Computed values

r2SCAN gives O4PbRb4 (P-1) an energy of formation of -1.4 eV/atom.

r2SCAN gives N3PTi (Amm2) (at T = 300 K) a median speed (heat carriers along the worst direction) of 4.0 km/s and a median lifetime (heat carriers along the worst direction) of 3.6 ps.